With r2SCAN+rVV10 with HSE06 band edges, we obtain for a Cl_Se center in Ba2TeSe2 (space group I4/mmm) an unpaired electron count at charge +1 of 0.00, an unpaired electron count at charge 0 of 1 and an unpaired electron count at charge -1 of 0.00.
With r2SCAN meta-GGA, we obtain for Mg2Fe3P (space group R-3m) an electronic density of states at the Fermi level N(EF) of 0.67 per eV per atom.
Calculations on Li2CaTa2O7 (space group Pnma) with r2SCAN meta-GGA yield a spin-orbit-corrected cohesive energy E_coh of 6.39 eV per atom.
With r2SCAN meta-GGA, we obtain for NaAlMo2O8 (space group C2/c) a maximum phonon wavenumber of 1012 cm⁻¹, a maximum longitudinal phonon frequency at the Gamma point of 1012 cm⁻¹, a centroid of the phonon DOS of 401 cm⁻¹, a TD derived from the average phonon frequency of 770 K, a widest gap in the phonon density of states of 214 cm⁻¹ and an energy of zero-point lattice vibrations of 74.7 meV atom⁻¹.